Q: What does r2SCAN+rVV10 give for cesium europium chloride (space group No. 62)?
A: The total spin moment is 7.0 μB/formula unit.

Task: estimate the r2SCAN+rVV10 result for FeSi4O4 (space group No. 65) (remark: another spin order may be lower).
Answer: total spin moment per formula unit 2.51 μB

Task: estimate the r2SCAN result for Mn2FeAl3 (space group No. 123).
Answer: total spin moment 2.98 μB per formula unit

Q: What does r2SCAN give for Bi2Al2Cr2O9 (space group No. 55)?
A: The magnetic moment per formula unit is 0.00 μB.

Q: What does PBEsol give for CrFeB2 (space group No. 38)?
A: The total spin moment is 2.03 μB per formula unit.

Q: What does r2SCAN give for Co6CuAg2Al6 (space group No. 69) (remark: another spin order may be lower)?
A: The total spin moment per formula unit is 8.06 μB.

Q: What does r2SCAN give for Cu4MnSe4 (space group No. 121)?
A: The net magnetic moment per f.u. is 3.20 Bohr magnetons.

Task: estimate the r2SCAN result for Fe6GeSi (space group No. 123).
Answer: total spin moment 14.25 μB/formula unit

Q: What does r2SCAN+U+rVV10 give for Mn4PBr5 (space group No. 12)?
A: The net magnetisation is 0.00 μB per formula unit.

Task: estimate the PBE result for diamond-like BC5 (space group No. 156).
Answer: magnetic moment per formula unit 0.00 μB

Q: What does r2SCAN+U give for TaMo2B3O12 (space group I41/amd)?
A: The magnetic moment is 0.00 μB per formula unit.

Q: What does r2SCAN give for TaIrGe (space group F-43m)?
A: The net moment per formula unit is 0.00 μB.

Q: What does r2SCAN give for SrCu4Ga2 (space group No. 139)?
A: The total spin moment is 0.00 μB per formula unit.

Q: What does r2SCAN give for FeGa2Te4 (space group No. 111) (remark: not the ground state)?
A: The net moment is 3.99 μB/formula unit.

Q: What does HSE06 give for LiLuO2 (space group No. 141)?
A: The magnetic moment is 0.00 μB per formula unit.

Task: estimate the r2SCAN result for strontium dodecahydro-closo-dodecaborate (space group No. 159).
Answer: net magnetic moment 0.00 μB/formula unit